{"formula": "NaCuMnSe2", "sg": "P3m1, trigonal", "xc": "r²SCAN shifted to the HSE06 gap", "computed absorption threshold measured from the band-gap energy [eV]": 0.04, "E_onset (direct absorption, α = 10/μm) [eV]": 2.93, "coefficient of direct absorption for 589 nm light [per μm]": 2.9, "ideal solar cell efficiency for a 0.5 μm thick absorber with direct absorption only [%]": 25.3}
{"formula": "Ti2Zn2C", "sg": "R-3m, rhombohedral", "xc": "GGA-PBEsol", "formation energy from the elements [eV per atom]": -0.46}
{"formula": "B2 LuCd (110) surface", "case": "thickness t = 12.8 Å", "xc": "r²SCAN+SOC", "E_vac − EF [eV]": 3.92}
{"formula": "V2Se3", "sg": "P-1", "xc": "HSE06 hybrid DFT", "computed band gap in one spin channel [eV]": 1.19}